First-principles data

Formula & Space group & Functional & Unit cell volume (Z = 2) [Å³] & Volume per atom [Å³] \\
\hline
CrSr$_3$Se$_5$ & P6$_3$/mcm & r²SCAN & 452.2 & 25.12 \\